DFT results

According to r²SCAN, a substitutional cadmium impurity at the indium site (Cd$_{In}$) in SrIr$_2$In$_2$ [#139] (sublattice concentration 1/10) has a DOS within ~0.4 eV of E$_F$ of 0.480 states/eV per atom. According to PBEsol, a neutral tantalum vacancy (V$_{Ta}$) (next to 2 As and 4 P) in Ta$_2$Nb$_4$As$_3$P$_3$ [#8] (36-atom simulation cell) has a DOS within ~0.4 eV of E$_F$ of 0.411 states/eV per atom. At the r²SCAN level, MnFeCoNi [#119] shows a DOS within ~0.4 eV of E$_F$ of 0.958 states/eV per atom, an electron spin polarization in an energy window around E$_F$ of -42.68 % and a maximum site-projected spin moment of 3.272 μ_B. According to r²SCAN, GaAl6P3As4 [C2/m] has a DOS within ~0.4 eV of E$_F$ of 0.339 states/eV per atom.